r²SCAN gives LaAl(PO$_{4}$)$_{2}$ [#147] a hole polaron coupling constant (Froehlich alpha) of 7.23 and an average longitudinal optical (LO) phonon energy of 50 meV.

r²SCAN gives monoclinic La$_{2}$SiO$_{5}$ a hole polaron coupling constant (Froehlich alpha) of 4.75, an E$_{b}$ (hole polaron) of 307 meV and an average longitudinal optical (LO) phonon energy of 60 meV.

r²SCAN gives Cs$_{3}$MgH$_{5}$ [#140] a hole polaron coupling constant (Froehlich alpha) of 3.40, an E$_{b}$ (hole polaron) of 225 meV, a h⁺ polaron eff. mass of 1.8 mₑ and an average longitudinal optical (LO) phonon energy of 63 meV.

r²SCAN gives ZnTiF$_{6}$ [#148] a hole polaron coupling constant (Froehlich alpha) of 7.92 and an average longitudinal optical (LO) phonon energy of 60 meV.

r²SCAN gives Li$_{2}$TaNbO$_{6}$ [#146] a hole polaron coupling constant (Froehlich alpha) of 3.61, an E$_{b}$ (hole polaron) of 320 meV, a h⁺ polaron eff. mass of 5.2 mₑ and an average longitudinal optical (LO) phonon energy of 84 meV.

r²SCAN gives Sc$_{2}$Ti$_{2}$O$_{5}$Se$_{2}$ [#139] a hole polaron coupling constant (Froehlich alpha) of 1.74 and an E$_{b}$ (hole polaron) of 114 meV.

r2SCAN+rVV10 and r2SCAN predicts that GaAlTeS [P3m1] has a hole polaron coupling constant (Froehlich alpha) of 0.424, an E$_{b}$ (hole polaron) of 17 meV and an average longitudinal optical (LO) phonon energy of 39 meV.